Simulation summary

## Ta2S5 (C2/c)
r²SCAN results
unit cell volume: 611.9 Å³
number of formula units Z: 4

## MgBa2SeO6 (No. 225)
PBEsol results
volume of the unit cell (Z = 4): 498.7 Å³
volume per atom: 12.47 Å³

## AlAuSe2 (No. 160)
PBEsol results
unit cell volume (hexagonal axes, 12 atoms): 298.3 Å³

## AgAl2S3I (Cm)
r²SCAN results
unit cell volume (14 atoms): 344.8 Å³

## PdTiMg (No. 129)
r²SCAN results
volume of the conventional unit cell: 102.4 Å³
number of atoms in the cell: 6

## Ti3Ac4O12 (No. 148)
r²SCAN results
unit cell volume (hexagonal axes): 739.9 Å³
number of atoms in the cell: 57

## InPd7 (No. 225)
HSE06 results
cell volume V: 493.1 Å³
number of atoms in the cell: 32

## α-trisilicon tetranitride
PET-OMat-S+D3(BJ) (machine-learned potential) results
unit-cell volume (28 atoms): 293.4 Å³